Simulation summary

At the r2SCAN with HSE06 band edges level, Hᵢ in YF₃ (P6₃/m, hexagonal) shows a (+/0) defect level above the top of the valence band of 6.60 eV, a (+/0) defect level below the bottom of the conduction band of 3.83 eV, a (0/-) defect level above the top of the valence band of 7.33 eV and a (0/-) defect level below the bottom of the conduction band of 3.10 eV.
At the r2SCAN level, CuSn₄ (P4/mmm, tetragonal) (remark: metallic, and in good metals electrons carry most of the heat) shows a ratio of bulk modulus to shear modulus of 4.35, a longitudinal wave velocity of 3.31 km s⁻¹, a transverse acoustic velocity of 1.39 km s⁻¹, an average acoustic velocity of 1.57 km s⁻¹, a ΘD of 160 K and a minimal lattice thermal conductivity (k_min) of 0.40 W/m-K.